Calculated properties

r²SCAN predicts that Ru2Sb2Sr in I4/mmm has an energy above the ground-state hull of 48 meV per atom, a cohesive energy of the solid of 4.40 eV atom⁻¹, a DOS at EF of 0.31 per eV per atom, a γ_bare of 3.60 mJ/(mol K²), a mass per unit volume of 7.81 g cm⁻³ and a formation energy with SOC of -0.501 eV atom⁻¹. r²SCAN predicts that AgHf8Pd3 in P4/mmm has an energy above the ground-state hull of 2 meV per atom, a cohesive energy of the solid of 5.92 eV atom⁻¹, a DOS at EF of 0.54 per eV per atom, a γ_bare of 15.4 mJ/(mol K²), a mass per unit volume of 13.11 g cm⁻³ and a formation energy with SOC of -0.411 eV atom⁻¹. r²SCAN gives CuGaMg in Pnma an energy above the ground-state hull of 38 meV per atom, a cohesive energy of the solid of 3.00 eV atom⁻¹, a DOS at EF of 0.29 per eV per atom, a γ_bare of 2.04 mJ/(mol K²) and a mass per unit volume of 5.51 g cm⁻³. PET-OMAD-S (machine-learned potential) predicts that B2NP in R3m has an absolute entropy at 298.15 K of 31.404 J/(mol K). PBEsol+DMFT predicts that GeNb4S4Si3 in I-42m has a Sommerfeld parameter γ of 13.30 mJ/(mol K²). first-order quasi-harmonic phonons in HSE06 (with r2SCAN's k-mesh correction) predicts that Si3PON5 in P1 has an average Grüneisen parameter at 300 K (HSE06) of 0.22, a (∂P/∂T)_V at 300 K (HSE06) of 0.42 MPa/K, a HSE06 bulk modulus (Reuss average) at 300 K of 146.7 GPa, a specific heat at constant pressure at 300 K calculated with HSE06 of 133 J/(mol K), a quasi-harmonic atomic volume at 300 K (HSE06) of 11.63 Å³ per atom and a proportion of the positive thermal expansion contribution cancelled by negative-Grüneisen phonons at 300 K in HSE06 of 38 %. r²SCAN gives BaLa2Mg9 in R-3m an energy above the ground-state hull of 28 meV per atom, a cohesive energy of the solid of 2.21 eV atom⁻¹, a DOS at EF of 0.80 per eV per atom, a γ_bare of 22.6 mJ/(mol K²) and a mass per unit volume of 3.04 g cm⁻³. PBEsol+DMFT predicts that Ni2O6Sr in P-31m has a Sommerfeld parameter γ of 25.731 mJ/(mol K²). r²SCAN gives Pt4InP in P4/mmm an energy above the ground-state hull of 92 meV per atom, a cohesive energy of the solid of 5.20 eV atom⁻¹, a DOS at EF of 0.28 per eV per atom, a γ_bare of 4.02 mJ/(mol K²), a mass per unit volume of 14.71 g cm⁻³ and a formation energy with SOC of -0.411 eV atom⁻¹. r²SCAN predicts that GaPdSm in Pnma has an energy above the ground-state hull of 0.0 meV per atom, a DOS at EF of 0.56 per eV per atom, a γ_bare of 3.99 mJ/(mol K²) and a mass per unit volume of 8.91 g cm⁻³. PBEsol+DMFT gives Ir2VZn in P4/mmm a Sommerfeld parameter γ of 9.544 mJ/(mol K²). r²SCAN gives AlB2Hf2Rh5 in P4/mbm an energy above the ground-state hull of 51 meV per atom, a cohesive energy of the solid of 6.53 eV atom⁻¹, a DOS at EF of 0.40 per eV per atom, a γ_bare of 9.3 mJ/(mol K²), a mass per unit volume of 11.5 g cm⁻³ and a formation energy with SOC of -0.944 eV atom⁻¹. r²SCAN gives GeS2SeY4 in P2/m an energy above the ground-state hull of 19 meV per atom, a cohesive energy of the solid of 5.57 eV atom⁻¹, a DOS at EF of 0.31 per eV per atom, a γ_bare of 5.92 mJ/(mol K²) and a mass per unit volume of 5.15 g cm⁻³. r2SCAN+rVV10 gives amorphous Si63Ba37 oxide (remark: a learned potential made the glass) a phonon entropy Sph (T = 300 K) of 2.37 k_B per atom and an E_ZPE of 85.5 meV per atom. r²SCAN predicts that Be2F8Na3 in R-3m has an energy above the ground-state hull of 73 meV per atom, a cohesive energy of the solid of 4.34 eV atom⁻¹, a DOS at EF of 0.93 per eV per atom, a γ_bare of 28.6 mJ/(mol K²) and a mass per unit volume of 2.79 g cm⁻³. r²SCAN predicts that Al3GeNi4 in R3 has an energy above the ground-state hull of 29 meV per atom, a cohesive energy of the solid of 4.70 eV atom⁻¹, a DOS at EF of 0.24 per eV per atom, a γ_bare of 4.56 mJ/(mol K²) and a mass per unit volume of 6.69 g cm⁻³. PBEsol+DMFT predicts that Al5PtTi in P4/mmm has a Sommerfeld parameter γ of 9.828 mJ/(mol K²). r²SCAN predicts that Ag2Al2Ba in P4/nmm has an energy above the ground-state hull of 94 meV per atom, a cohesive energy of the solid of 3.20 eV atom⁻¹, a DOS at EF of 0.59 per eV per atom, a γ_bare of 6.95 mJ/(mol K²) and a mass per unit volume of 5.69 g cm⁻³. PET-OMat, harmonic, at constant volume, on a structure that the potential relaxed and DFT didn't predicts that Mn3InAl5 in P4/nmm (element: In) has a harmonic heat capacity at 298 K by a learned potential of 201.6 J/(mol K). r2SCAN+rVV10 gives Hg4TeSeS2 in I-42m an energy above the ground-state hull of 45 meV per atom, a cohesive energy of the solid of 1.97 eV atom⁻¹, a DOS at EF of 0.006 per eV per atom, a γ_bare of 0.120 mJ/(mol K²), a mass per unit volume of 7.79 g cm⁻³ and a formation energy with SOC of -0.192 eV atom⁻¹. r²SCAN predicts that AlGe3Y4 in Pmm2 has an energy above the ground-state hull of 33 meV per atom, a cohesive energy of the solid of 4.85 eV atom⁻¹, a DOS at EF of 0.55 per eV per atom, a γ_bare of 10.24 mJ/(mol K²) and a mass per unit volume of 5.36 g cm⁻³. PBEsol+DMFT predicts that V3Re in Fm-3m has a Sommerfeld parameter γ of 12.196 mJ/(mol K²). r²SCAN predicts that Au2Al:Pd,Sn (5 Pd_Au per 16 Au sites, 1 Sn_Al per 8 Al sites) has a volume change vs. the unreacted elements of -4.86 %, an energy of formation ΔEf of -0.4515 eV/atom and an energy above competing phases of 0.0421 eV/atom. r²SCAN predicts that CaO2SbU in I4mm has an energy above the ground-state hull of 31 meV per atom, a cohesive energy of the solid of 5.78 eV atom⁻¹, a DOS at EF of 0.30 per eV per atom, a γ_bare of 3.50 mJ/(mol K²), a mass per unit volume of 7.25 g cm⁻³ and a formation energy with SOC of -2.644 eV atom⁻¹. r2SCAN, quasi-harmonic to first order, at constant pressure, with the electrons' part, if any predicts that S8Sc4Sn in C2/m has a constant-pressure heat capacity Cp at 300 K computed with the r2SCAN functional of 295 J/(mol K). r2SCAN, harmonic, at constant volume predicts that Ge2Pd5 in C2/c has a Cv (r2SCAN, harmonic, T = 298 K) of 167.3 J/(mol K). PBEsol+DMFT gives Pt3Ti2 in C2/m a Sommerfeld parameter γ of 12.870 mJ/(mol K²). r²SCAN predicts that low-temperature monoclinic BaBiO3 in P21/c has a lattice vibrational entropy at 50 K of 19.5 J/(mol K), a lattice vibrational entropy at 100 K of 54.0 J/(mol K), a lattice vibrational entropy at 200 K of 111.0 J/(mol K), a lattice vibrational entropy at 298 K of 153.0 J/(mol K), a lattice vibrational entropy at 600 K of 234.0 J/(mol K) and a lattice vibrational entropy at 1000 K of 296.5 J/(mol K). r2SCAN+rVV10 gives BiSi2Te3Y6 in C2/m an energy above the ground-state hull of 11 meV per atom, a cohesive energy of the solid of 5.16 eV atom⁻¹, a DOS at EF of 0.21 per eV per atom, a γ_bare of 5.9 mJ/(mol K²), a mass per unit volume of 5.79 g cm⁻³ and a formation energy with SOC of -1.344 eV atom⁻¹. PBEsol+DMFT gives AsN2SbV4 in P-6m2 a Sommerfeld parameter γ of 27.144 mJ/(mol K²). r²SCAN gives FeRhRuSi in F-43m an energy above the ground-state hull of 15 meV per atom, a cohesive energy of the solid of 5.79 eV atom⁻¹, a DOS at EF of 0.53 per eV per atom, a γ_bare of 4.96 mJ/(mol K²) and a mass per unit volume of 9.34 g cm⁻³. r²SCAN predicts that Ag10BaY in Pmmm has an energy above the ground-state hull of 46 meV per atom, a cohesive energy of the solid of 3.03 eV atom⁻¹, a DOS at EF of 0.47 per eV per atom, a γ_bare of 13.2 mJ/(mol K²) and a mass per unit volume of 8.41 g cm⁻³.